| Formula | Symmetry | Functional | Result |
|---|---|---|---|
| Zr₂TiSe₃S₃ | P1 | HSE06+D3(BJ) | volume of the unit cell 193.9 Å³; number of atoms in the cell 9; volume per atom 21.54 Å³ |
| TaZrVN3 | P3 | PET-OMat-S (machine-learned potential) | unit cell volume 135.1 Å³; number of atoms in the cell 12 |
| Co₃Si | Pm3̄m | DFT (PBEsol) | unit cell volume 40.59 Å³; number of atoms in the cell 4 |
| body-centered cubic niobium metal | - | GFN1-xTB (tight binding) | cell volume 38.21 Å³; number of atoms in the cell 2 |